According to r²SCAN+U, Fe2MoO6 (Aea2, No. 41) has a crystal density of 4.34 g/cm^3 and a formation energy with respect to competing phases of 99 meV/atom.
According to r2SCAN, Mn2PtIn3 (P4/mmm) has a crystal density of 9.902 g/cm^3, a mean distance to the closest neighbouring atom of 2.888 Å, a cell length a of 3.075 Å, a unit cell dimension c of 11.52 Å and a mean Pt-site bond distance (CN = 12) of 2.931 Å.
According to r²SCAN+rVV10, Co2FeRuS5 (C2/m, No. 12) has a crystal density of 5.34 g/cm^3, a formation energy with respect to competing phases of 145 meV/atom and an E_coh of 4.56 eV/atom.
According to r2SCAN, NaZr3Te6 (P-3m1, No. 164) has a crystal density of 5.74 g/cm^3, a formation energy with respect to competing phases of 10 meV/atom, an E_coh of 4.27 eV/atom and a Fermi-level density of states of 0.35 per eV per atom.
At the r2SCAN level, BaAg4S3 (Cmcm, No. 63) shows a crystal density of 6.23 g/cm^3.
According to r2SCAN, CaLaIn6 (Fm-3m) has a crystal density of 6.82 g/cm^3, a formation energy with respect to competing phases of 32 meV/atom, an E_coh of 3.04 eV/atom and a Fermi-level density of states of 0.48 per eV per atom.
According to r²SCAN+D4, Sb2TeSe2 (P-3c1, No. 165) has a crystal density of 5.78 g/cm^3 and a formation energy with respect to competing phases of 58 meV/atom.
At the r2SCAN level, Ca6Mg2In (P-3m1, No. 164) shows a crystal density of 2.19 g/cm^3.
At the r2SCAN level, CaAl2As2 (R-3m, No. 166) shows a crystal density of 3.48 g/cm^3, a formation energy with respect to competing phases of 34 meV/atom and an E_coh of 3.83 eV/atom.
According to PBEsol, Ti2W2Co2CuAg (Pm, No. 6) (1 + 1 superlattice) has a crystal density of 11.27 g/cm^3, a mean distance to the closest neighbouring atom of 2.531 Å, a cell length a of 5.921 Å, a b lattice parameter of 3.144 Å, a unit cell dimension c of 5.958 Å and a conventional-cell β of 90.81 °.
At the r2SCAN level, pyrochlore calcium pyrotantalate shows a crystal density of 6.48 g/cm^3, a formation energy with respect to competing phases of 15 meV/atom and an E_coh of 6.95 eV/atom.
According to r2SCAN, Pb2Mn3O8 (P213) has a crystal density of 6.78 g/cm^3, a formation energy with respect to competing phases of 90 meV/atom and an E_coh of 4.66 eV/atom.
At the r2SCAN level, SrCuIn5 (Cmmm) shows a crystal density of 6.72 g/cm^3, a formation energy with respect to competing phases of 3 meV/atom, an E_coh of 2.84 eV/atom and a Fermi-level density of states of 0.26 per eV per atom.
According to r²SCAN+rVV10, PbZr3O2 (P6_3/mmc, No. 194) has a crystal density of 9.00 g/cm^3, a formation energy with respect to competing phases of 336 meV/atom, an E_coh of 6.24 eV/atom and a Fermi-level density of states of 0.58 per eV per atom.
At the r²SCAN+rVV10 level, sulvanite-type copper vanadium telluride shows a crystal density of 6.23 g/cm^3, a formation energy with respect to competing phases of -28 meV/atom and an E_coh of 3.68 eV/atom.
According to r2SCAN, Cs2Sb2OTe3 (P1, No. 1) has a crystal density of 4.566 g/cm^3, a mean distance to the closest neighbouring atom of 2.586 Å, a cell length a of 6.926 Å, a b lattice parameter of 7.533 Å, a unit cell dimension c of 7.683 Å and an average O-site bond length (first coordination sphere) of 1.986 Å.
At the r²SCAN+U level, NaCr2Tc4O5F13 (C2, No. 5) shows a crystal density of 4.31 g/cm^3 and a formation energy with respect to competing phases of 61 meV/atom.
According to r2SCAN, NaEr4Ge4 (Pnma, No. 62) has a crystal density of 8.08 g/cm^3, a formation energy with respect to competing phases of 3 meV/atom and a Fermi-level density of states of 0.38 per eV per atom.
According to r2SCAN, BaFe2GeN2 (P2_1/m, No. 11) (remark: elastically unstable) has a crystal density of 5.24 g/cm^3.
According to r²SCAN+rVV10, SbTe3 (Im-3m) has a crystal density of 6.68 g/cm^3, a formation energy with respect to competing phases of 123 meV/atom, an E_coh of 2.53 eV/atom and a Fermi-level density of states of 0.53 per eV per atom.
When ThNi2Si2 (I4/mmm) is measured, the density is 8.49 g/cm³ (ThCr2Si2 type, X-ray density, X-ray diffraction). According to r2SCAN, ThNi2Si2 (I4/mmm) has a crystal density of 8.54 g/cm^3, a formation energy with respect to competing phases of 14 meV/atom, an E_coh of 5.77 eV/atom and a Fermi-level density of states of 0.50 per eV per atom.
In the lab, MoS2 (C7 type, P63/mmc) shows a density of 5 g/cm³ (single crystal, X-ray density). According to r²SCAN+D4, moly disulfide (MoS2) (I-42d, No. 122) has a crystal density of 3.68 g/cm^3, a formation energy with respect to competing phases of 654 meV/atom and a Fermi-level density of states of 0.23 per eV per atom.
At the r2SCAN level, RbKPbO3 (C2/c, No. 15) shows a crystal density of 5.32 g/cm^3.
According to r2SCAN, Al2(CN2)3 (R-3c, No. 167) has a crystal density of 2.47 g/cm^3, a formation energy with respect to competing phases of 70 meV/atom and an E_coh of 5.87 eV/atom.